PBEsol+DMFT predicts that the neutral point defect Va_S (site 2 of 7) in S7SeVW3 [Pm, #6] (24-atom simulation cell) has a largest local d moment surviving at long times in the paramagnet of 0.267 μB and a largest instantaneous d-electron local moment of 1.803 μB. PBEsol+DMFT gives manganese selenide [R-3m, #166] (remark: not the ground state) a largest local d moment surviving at long times in the paramagnet of 4.220 μB and a largest instantaneous d-electron local moment of 4.290 μB. PBEsol+DMFT predicts that the point defect Ni_Fe in FeLiO8W2 [C2/c, #15] (1 of 4 replaced) (remark: not the ground state) has a largest local d moment surviving at long times in the paramagnet of 4.658 μB and a largest instantaneous d-electron local moment of 4.692 μB. PBEsol+DMFT gives As3MnNi4Y2 [P-4m2, #115] a largest local d moment surviving at long times in the paramagnet of 3.473 μB and a largest instantaneous d-electron local moment of 3.635 μB. PBEsol+DMFT gives Mo2Ta [Fd-3m, #227] a largest local d moment surviving at long times in the paramagnet of 0.114 μB, a largest instantaneous d-electron local moment of 1.752 μB and a quasiparticle mass renormalization of 1.069. PBEsol+DMFT predicts that Ca2Rh3Zn [R-3m, #166] (uniaxial strain ∥ [0001]: -1%) has a largest local d moment surviving at long times in the paramagnet of 0.108 μB, a largest instantaneous d-electron local moment of 1.081 μB and a quasiparticle mass renormalization of 1.204. PBEsol+DMFT gives AlN2Ti2V [Imm2, #44] a largest local d moment surviving at long times in the paramagnet of 0.351 μB, a largest instantaneous d-electron local moment of 1.932 μB and a quasiparticle mass renormalization of 1.298. PBEsol+DMFT gives MnNbZn4 [F-43m, #216] (fixed TiNbZn4 cell) a largest local d moment surviving at long times in the paramagnet of 2.060 μB and a largest instantaneous d-electron local moment of 2.848 μB.